First-principles data

PBE+D3(BJ) gives tetragonal CuSnO2 (#99) a volume of the conventional unit cell of 62.22 Å³ and a number of atoms in the cell of 4.
DFT (r2SCAN) gives triclinic ZrTi2O6 (#1) a volume of the conventional unit cell (Z = 4) of 392.8 Å³.
DFT (r2SCAN) gives orthorhombic BaSrCu3O5 (#38) a volume of the conventional unit cell (Z = 2) of 281.6 Å³ and a volume per atom of 14.08 Å³.
DFT-PBE predicts that stishovite (SiO2) (#136) has a volume of the conventional unit cell of 48.28 Å³ and a number of formula units Z of 2.
r²SCAN+rVV10 gives orthorhombic Mg14GeTe16 (#35) a volume of the conventional unit cell (Z = 2) of 2083 Å³.
MACE-MPA-0 (machine-learned potential) predicts that AlN (F-43m) has a volume of the conventional unit cell of 85.68 Å³ and a number of atoms in the cell of 8.
rev-vdW-DF2 predicts that Cu3Au-type ScPt3 has a volume of the conventional unit cell of 63.12 Å³ and a number of formula units Z of 1.
optPBE-vdW predicts that orthorhombic ordered SnSe0.5Te0.5 (#25) has a volume of the conventional unit cell (4 atoms) of 127.3 Å³.